amorphous MgO/Al2O3-doped SiO2 (9.7 mol% MgO and 7.5 mol% Al2O3) was studied in r2SCAN with HSE06's shift (remark: a learned potential made the glass), where its calculated band gap energy by the Tauc method equals 6.747 eV and its refractive index n at λ = 633 nm equals 1.498.